triclinic Al1 Fe8 Ga2 Zn1 [P-1, #2] was studied in DFT-HSE06, where its density of states within about 0.4 eV of the Fermi level equals 0.333 states/eV per atom, its spin polarisation near the Fermi level equals -28.72 %, its largest spin moment on one atom equals 2.910 μB and its energy of mixing from Fe4GaAl and Fe4GaZn in the C2/m structure equals 2.953 meV/atom.

Experiment gives As2 Zn3 (phase not stated) a formation enthalpy of -32 kcal/mol (298 K). Within DFT-r2SCAN, triclinic As2 Zn3 [P-1, #2] is found to have a formation energy of -0.2 eV/atom.

Within DFT-HSE06, the orthorhombic Sn2 Ti1(010) surface [Fddd, #70] (7.3 Å film) is found to have a density of states within about 0.2 eV of the Fermi level of 0.485 states/eV per atom.

Within DFT-r2SCAN, orthorhombic N4 Sc3 Ti1 [Cmmm, #65] is found to have a volume of 11 Å³/atom.

N-type conduction in orthorhombic Br1 Dy1 S1 [Pmmn, #59] was studied in r2SCAN + SOC, where its highest power factor over relaxation time (with a coefficient of at least 100 microvolt per K, 300 K) equals 21 ×10¹⁰ W/(m K² s).

Within r2SCAN shifted to the HSE06 gap, rhombohedral Ag1 F12 Fr2 Ga3 [R-3m, #166] is found to have a refractive index at 589 nm (across c) of 1.52 and a refractive index at 589 nm (along c) of 1.53.

Pnnm iron diselenide (101) with a P63/mmc strontium(10-11) overlayer was studied in r2SCAN+rVV10 (remark: this method failed a lab check: work of separation), where its work of separation equals 3.62 J/m².

Sr3Ni3Ga4 [R3m] was studied in DFT-r2SCAN, where its plasma frequency equals 1.21 eV, its rms Fermi velocity equals 2.23 ×10⁵ m/s, its resistivity times mean free path equals 81.9 ×10⁻¹⁶ Ω m², its lowest plasma frequency equals 1.16 eV, its highest plasma frequency equals 1.24 eV and its resistivity times mean free path along best axis equals 78.8 ×10⁻¹⁶ Ω m².